When Cs2 P1 Sb1 Zn2 [P-6m2, hexagonal] is calculated with SevenNet-0 (machine-learned potential), the unit-cell volume is 199.5 Å³ and the number of formula units Z is 1.

When Co1 O1 [Pbca, orthorhombic] is calculated with r2SCAN+U, the unit-cell volume (Z = 8) is 200.3 Å³.

When Fe1 I3 [Fd-3m, cubic] is calculated with r2SCAN+U+rVV10, the unit-cell volume is 3023 Å³ and the number of atoms in the cell is 64.

When La1 Zr3 [Cmmm, orthorhombic] is calculated with r2SCAN, the unit-cell volume (8 atoms) is 203.4 Å³.

When Fe1 Ni3 [Pmmn, orthorhombic] is calculated with PBEsol, the unit-cell volume is 84.54 Å³ and the number of atoms in the cell is 8.

When SrNi2Al3 [Cmcm] is calculated with r2SCAN, the unit-cell volume (Z = 4) is 414.5 Å³.

When Cu1 K1 Si1 Te3 [P2<sub>1</sub>3, cubic] is calculated with r2SCAN+rVV10, the unit-cell volume is 2354 Å³, the number of atoms in the cell is 72 and the volume per atom is 32.70 Å³.

We ran r2SCAN on Be4 Fe1 Ni3 [P4/mmm, tetragonal] and found that its unit-cell volume (Z = 1) is 70.24 Å³ and its volume per atom is 8.780 Å³.

We ran r2SCAN+U on Cr1 O8 V1 W2 [C2/m, monoclinic] and found that its unit-cell volume is 259.2 Å³ and its number of atoms in the cell is 24.

When Sb5Al3P4As4 [P1] is calculated with PBEsol, the unit-cell volume is 389.2 Å³ and the number of formula units Z is 1.

We ran r2SCAN+D4 on O2 Si1 [I4<sub>1</sub>/amd, tetragonal] and found that its unit-cell volume is 101.9 Å³, its number of atoms in the cell is 12 and its volume per atom is 8.492 Å³.

We ran r2SCAN on La4CoZn [P-1] and found that its unit-cell volume is 699.1 Å³ and its number of atoms in the cell is 24.

We ran r2SCAN on Mg4 S1 Se3 [P-43m, cubic] and found that its unit-cell volume is 201.9 Å³ and its number of atoms in the cell is 8.

When Pt1 Sr1 Te1 [Cmcm, orthorhombic] is calculated with r2SCAN, the unit-cell volume (12 atoms) is 318.6 Å³.

When As4 Ga5 Sb1 [I-4, tetragonal] is calculated with r2SCAN, the unit-cell volume is 477.6 Å³, the number of formula units Z is 2 and the volume per atom is 23.88 Å³.

When As2 Au1 Li5 [Pmma, orthorhombic] is calculated with r2SCAN+rVV10, the unit-cell volume is 259.0 Å³ and the number of formula units Z is 2.

When InVO4 [Cmcm] is calculated with CHGNet 0.3.0 (machine-learned potential), the unit-cell volume (24 atoms) is 345.6 Å³.

When CaMgBiBr [R-3m] is calculated with LDA (remark: doubtful: it relaxed to a cell whose proportions differ from the given one's by over 8%), the unit-cell volume (hexagonal axes) is 682.0 Å³ and the number of atoms in the cell is 24.

We ran HSE06 on Be1 Cd2 Mg3 Se6 [P3m1, trigonal] and found that its unit-cell volume is 308.0 Å³ and its number of formula units Z is 1.

We ran BEEF-vdW on Ag2 Ge1 S1 Se2 [Cmc2<sub>1</sub>, orthorhombic] and found that its unit-cell volume is 624.9 Å³ and its number of atoms in the cell is 24.

We ran PET-OMat-S+D3(BJ) (machine-learned potential) on InS [P63/mmc] and found that its unit-cell volume (8 atoms) is 207.0 Å³ and its volume per atom is 25.88 Å³.

We ran vdW-DF3-opt2 on As1 In1 Se1 [Pnma, orthorhombic] and found that its unit-cell volume (Z = 4) is 319.6 Å³ and its volume per atom is 26.63 Å³.

We ran rigid-ion Morse (force field) on O2 Sn1 [P6<sub>2</sub>22, hexagonal] and found that its unit-cell volume (Z = 3) is 216.3 Å³.

When Pd1 S2 Si1 Te1 [C2/m, monoclinic] is calculated with r2SCAN+rVV10, the unit-cell volume (Z = 4) is 470.7 Å³.

When TlBCl4 [P-421c] is calculated with r2SCAN+rVV10, the unit-cell volume is 313.8 Å³ and the number of formula units Z is 2.

When Li1 Lu1 O8 W2 [C2/c, monoclinic] is calculated with HSE06, the unit-cell volume is 579.4 Å³ and the number of atoms in the cell is 48.

When K2 La2 Pa1 S6 [C2/m, monoclinic] is calculated with r2SCAN+rVV10, the unit-cell volume is 671.2 Å³ and the number of formula units Z is 2.

We ran r2SCAN on La2Sc3Ni5 [P63/mmc] and found that its unit-cell volume (20 atoms) is 403.4 Å³.

When Al2 B1 [R-3m, rhombohedral] is calculated with PBEsol, the unit-cell volume (hexagonal axes, 18 atoms) is 228.1 Å³.

When WIrO4 [Pmmm] is calculated with CHGNet 0.3.0 (machine-learned potential) (remark: doubtful: it relaxed to a cell whose proportions differ from the given one's by over 8%), the unit-cell volume is 139.5 Å³, the number of formula units Z is 2 and the volume per atom is 11.63 Å³.

When Ba2 Li2 S5 U1 [C2/m, monoclinic] is calculated with PBEsol, the unit-cell volume is 467.8 Å³ and the number of formula units Z is 2.

When stannite Ag<sub>2</sub>ZnSnS<sub>4</sub> is calculated with r2SCAN, the unit-cell volume (16 atoms) is 366.6 Å³.